Calculated properties

| Crystal | Space group | Functional | Result |
|---|---|---|---|
| KO3Cl phase II | R3m | WC | cell volume V (hexagonal axes, Z = 3) 237.5 Å³; volume per atom 15.83 Å³ |
| CoRu7 | Fm-3m, #225 | PET-OMat-S (machine-learned potential) | cell volume V 429.9 Å³; number of atoms in the cell 32 |
| NaTaWO6 | Ima2, #46 | r²SCAN | cell volume V (Z = 4) 556.9 Å³ |
| Ag2Zn2In2Se3S3 | P1, #1 | r²SCAN | cell volume V 292.8 Å³; number of formula units Z 1; volume per atom 24.40 Å³ |
| NdSc3Hf4O14 | R-3m, #166 | r²SCAN | cell volume V (hexagonal axes) 821.7 Å³; number of atoms in the cell 66 |
| Hf8In | I4/mmm, #139 | r²SCAN | cell volume V (18 atoms) 399.3 Å³ |
| TiTaSi | P4/nmm, #129 | r2SCAN+SOC | cell volume V (Z = 2) 99.04 Å³ |
| NaPdBr4 | P21/c, #14 | r2SCAN+rVV10 | cell volume V (Z = 2) 319.7 Å³; volume per atom 26.64 Å³ |
| CuAu-ordered copper indium sulfide | P-4m2, #115 | BEEF-vdW | cell volume V 89.23 Å³; number of atoms in the cell 4; volume per atom 22.31 Å³ |
| Ga5AlP2As4 | R3 | GFN1-xTB (tight binding) | cell volume V (hexagonal axes) 830.2 Å³; number of atoms in the cell 36 |
| Pd2SiGeSe6 | Cm, #8 | r2SCAN+rVV10 | cell volume V 484.7 Å³; number of atoms in the cell 20; volume per atom 24.23 Å³ |
| SrGdAlO4 | Cmcm, #63 | r²SCAN | cell volume V 336.8 Å³; number of atoms in the cell 28 |
| Cs2SnIClBr2 | Pm, #6 | r²SCAN | cell volume V (Z = 1) 329.1 Å³ |
| CsNiTaTeSe2 | Cmcm, #63 | r2SCAN+rVV10 | cell volume V (24 atoms) 633.8 Å³ |
| Au12Ge | Im-3, #204 | r²SCAN | cell volume V 465.2 Å³; number of atoms in the cell 26 |
| TiNbS2 | Imm2, #44 | GGA-PBEsol | cell volume V (8 atoms) 118.1 Å³; volume per atom 14.76 Å³ |